We ran r²SCAN with HSE06 band edges on Mg on Cu's site in CuGa2AsS2 (I-4m2) (in the growth that favours it most) and found that its formation energy in the +1 charge state with the Fermi level at the valence band maximum is -0.40 eV and its formation energy in the 0 charge state with the Fermi level at the valence band maximum is 0.75 eV.
We ran r²SCAN with HSE06 band edges on Sm_Ba in TiBaO3 (C2221) (site 8c at 0.01 0.33 0.1, in the growth that favours it most) (remark: further charges may be stable) and found that its formation energy in the +1 charge state with the Fermi level at the valence band maximum is -3.07 eV.
We ran r²SCAN+rVV10 with HSE06 band edges on V_Se in DyTlSe2 (R-3m) (in the growth that favours it most) (remark: further charges may be stable) and found that its formation energy in the +2 charge state with the Fermi level at the valence band maximum is 1.29 eV, its formation energy in the +1 charge state with the Fermi level at the valence band maximum is 1.77 eV and its formation energy in the 0 charge state with the Fermi level at the valence band maximum is 2.59 eV.
We ran r²SCAN+rVV10 with HSE06 band edges on Sb_Se in ScAgP2Se6 (P-31c) (in the growth that favours it most) (remark: further charges may be stable) and found that its formation energy in the +3 charge state with the Fermi level at the valence band maximum is 0.74 eV, its formation energy in the +2 charge state with the Fermi level at the valence band maximum is 1.03 eV, its formation energy in the +1 charge state with the Fermi level at the valence band maximum is 1.29 eV, its formation energy in the 0 charge state with the Fermi level at the valence band maximum is 1.86 eV and its formation energy in the -1 charge state with the Fermi level at the valence band maximum is 2.94 eV.
When N on S's site in Bi4Cu4S9 (Pnma) (site 4c at 0.19 0.25 0.25, in the growth that favours it most) is calculated with r²SCAN with HSE06 band edges, the formation energy in the -1 charge state with the Fermi level at the valence band maximum is 3.46 eV.
We ran r²SCAN with HSE06 band edges on W_V in Ba3V2O18P4 (P-1) (in equilibrium with the phases into which the crystal would decompose) (remark: further charges may be stable) and found that its formation energy in the +1 charge state with the Fermi level at the valence band maximum is -1.92 eV.
When F_O in GeAt4O12 (P-1) (site 2i at 0.27 0.11 0.55, in equilibrium with the phases into which the crystal would decompose) is calculated with r²SCAN with HSE06 band edges, the formation energy in the +1 charge state with the Fermi level at the valence band maximum is -1.84 eV and the formation energy in the -1 charge state with the Fermi level at the valence band maximum is 3.25 eV.
When H_i in SnCdAg2SeS3 (Cm) (in the growth that favours it most) is calculated with r²SCAN+rVV10 with HSE06 band edges, the formation energy in the +1 charge state with the Fermi level at the valence band maximum is 0.48 eV, the formation energy in the 0 charge state with the Fermi level at the valence band maximum is 1.58 eV and the formation energy in the -1 charge state with the Fermi level at the valence band maximum is 2.89 eV.